DFT results

Mn3Sn in P63/mmc
functional: r2SCAN
remark: doubtful
unit cell volume (8 atoms): 132.0 Å³

Ba3WO6 in Fm-3m
functional: r2SCAN
unit cell volume (40 atoms): 695.4 Å³

Ba2CN2Br2 in C2/m
functional: PET-MAD-S 1.6+D3(BJ) (machine-learned potential)
unit cell volume (14 atoms): 368.6 Å³
volume per atom: 26.33 Å³

InAl3Te4 in #8
functional: HSEsol
unit cell volume: 531.4 Å³
number of formula units Z: 2

TaW4Sn in #139
functional: r2SCAN
unit cell volume: 426.2 Å³
number of formula units Z: 4
volume per atom: 17.76 Å³

HfSi3C4 in Amm2
functional: PET-OMAD-S (machine-learned potential)
unit cell volume: 187.4 Å³
number of atoms in the cell: 16

TaSiI3Cl5 in #6
functional: r2SCAN+rVV10
unit cell volume: 647.2 Å³
number of formula units Z: 2
volume per atom: 32.36 Å³

IrPt5Cu4 in P4/mmm
functional: PBEsol
unit cell volume (Z = 1): 135.2 Å³